First-principles data

At the PET-OMAD-S+D3(BJ) (machine-learned potential) level, Ga2AlNAs2 (I-4m2) shows a unit cell volume of 214.8 Å³ and a number of atoms in the cell of 12.
According to PET-MAD-S 1.6 (machine-learned potential), Zr2Ti2Si3GeTe4 (Pm) (remark: doubtful: it relaxed to a cell whose proportions differ from the given one's by over 8%) has a unit-cell volume of 529.2 Å³, a number of atoms in the cell of 24 and a volume per atom of 22.05 Å³.
According to DFT (r2SCAN), ZrNbB3 (Cmcm) has a volume of the unit cell of 214.6 Å³ and a number of formula units Z of 4.
According to DFT-PBEsol, Y4As2S3 (P-6m2) has a unit-cell volume of 221.2 Å³, a number of atoms in the cell of 9 and a volume per atom of 24.57 Å³.
According to r²SCAN+rVV10, K2SiAs2 (Ibam) has a cell volume V (Z = 4) of 578.4 Å³.
At the DFT-PBEsol level, WMn2Al (Fm-3m) shows a unit cell volume (16 atoms) of 198.7 Å³.
At the PET-MAD-S 1.6 (machine-learned potential) level, Zn6S2Te3Se (Cm) shows a unit cell volume of 587.6 Å³ and a number of atoms in the cell of 24.
According to DFT (r2SCAN), NaSr2AsI2 (Pmmn) has a unit cell volume (12 atoms) of 425.3 Å³ and a volume per atom of 35.44 Å³.
According to r²SCAN+D4, PtTe (R-3m) has a conventional cell volume (hexagonal axes, 12 atoms) of 276.4 Å³.
At the DFT (r2SCAN) level, Ga2S2Se (Imm2) shows a volume of the unit cell (Z = 2) of 228.8 Å³ and a volume per atom of 22.88 Å³.
According to DFT (r2SCAN), Ca2RuO4 (Pbca) has a unit-cell volume of 356.7 Å³, a number of formula units Z of 4 and a volume per atom of 12.74 Å³.
At the r²SCAN+rVV10 level, CdI2-type MgBr2 (P-3m1) shows a cell volume of 79.35 Å³ and a number of atoms in the cell of 3.
According to DFT (r2SCAN), antifluorite Mg2Ge has a volume of the conventional unit cell of 256.7 Å³, a number of formula units Z of 4 and a volume per atom of 21.39 Å³.
According to r²SCAN+rVV10, Nb2Fe3Mo (R-3m) has a unit-cell volume (hexagonal axes) of 243.3 Å³ and a number of atoms in the cell of 18.
According to PET-MAD-S 1.6 (machine-learned potential), Rb2Pd3Se4 (Fddd) has a unit cell volume of 1965 Å³ and a number of formula units Z of 8.
According to r²SCAN+D4, ZrOSe (P3m1) has a unit cell volume of 54.57 Å³ and a number of atoms in the cell of 3.
At the DFT-PBE level, Rb3SrCa2Bi3 (Pmmn) shows a cell volume of 819.2 Å³, a number of formula units Z of 2 and a volume per atom of 45.51 Å³.
According to DFT (r2SCAN), ThSiC2 (Pbca) has a conventional cell volume (64 atoms) of 900.5 Å³.
At the r²SCAN+rVV10 level, V3AlBi (R-3m) shows a unit cell volume (hexagonal axes, 30 atoms) of 519.9 Å³ and a volume per atom of 17.33 Å³.
At the MACE-MPA-0 (machine-learned potential) level, YBiO4 (P2/c) shows a volume of the conventional unit cell (Z = 2) of 166.3 Å³.
At the DFT (r2SCAN) level, L12 Pd3Sn (Pm-3m) shows a unit cell volume (4 atoms) of 64.08 Å³.
At the r²SCAN-L level, Li4OBr2 (I4/mmm) (remark: doubtful: the cell isn't fully relaxed) shows a conventional cell volume of 206.9 Å³, a number of formula units Z of 2 and a volume per atom of 14.78 Å³.
According to DFT-PBEsol, ScWO4 (Cmmm) has a unit cell volume (12 atoms) of 137.9 Å³.
According to AM05, YAg3Ge (P4mm) has a unit-cell volume (Z = 1) of 98.81 Å³ and a volume per atom of 19.76 Å³.